{"compound": "Tl2CaTa2O7", "space_group": "C2/m", "method": "r2SCAN+rVV10", "volume of the conventional unit cell [Å³]": 350.9, "number of formula units Z": 2}
{"compound": "Hg6PAs3", "space_group": "R-3m", "method": "SevenNet-0 (machine-learned potential)", "remark": "doubtful: it relaxed to a cell whose proportions differ from the given one's by over 8%", "cell volume (hexagonal axes) [Å³]": 833.2, "number of formula units Z": 3}
{"compound": "AlMoReO8", "space_group": "Cm", "method": "r²SCAN", "conventional cell volume (Z = 2) [Å³]": 310.0}
{"compound": "full-Heusler Pd2MnGe", "method": "r²SCAN", "volume of the conventional unit cell (16 atoms) [Å³]": 236.8}